crystal & space group & method & result \\
\hline
As1 F1 O5 Th2 & #2 & r2SCAN+D4 & unit-cell volume (Z = 2) 284.4 Å³; volume per atom 15.80 Å³ \\
Al3 Ti1 & #25 & DFT (r2SCAN) & unit-cell volume 63.80 Å³; number of formula units Z 1 \\